First-principles data

formula	method	electron barrier [eV]
nickel(001) on top of X1 oxyorthosilicate-structured lanthanum oxyorthosilicate (100)	r2SCAN+rVV10 with HSE06 band edges	2.55